## CdAl4As4S in R3m
r2SCAN results
αe: 0.366
electron polaron binding energy Ep: 15 meV
electron effective mass including polaronic renormalisation: 0.37 m_e
valence-band Fröhlich constant: 0.533
binding energy E_pol of a hole polaron: 22 meV
h⁺ polaron eff. mass: 1.0 m_e

## SnPbCu₂La₂ in P6̄m2
PET-OMAD-S (machine-learned potential) results
lowest q = 0 optical phonon frequency ν_opt (minus sign if imaginary): -69.17 cm-1

## Zr2PdAuGa4 in Amm2
MACE-MPA-0 (machine-learned potential) results
formation energy from the elements: -0.6 eV per atom

## Sr3WN4 in Pmn21, W vacancy, in the growth that favours it most
r2SCAN with HSE06 band edges results
defect formation energy at the valence band maximum (q = +4): 1.15 eV
defect formation energy at the valence band maximum (q = +3): 0.91 eV
defect formation energy at the valence band maximum (q = +1): 2.71 eV
defect formation energy at the valence band maximum (q = 0): 4.41 eV
defect formation energy at the valence band maximum (q = -1): 6.79 eV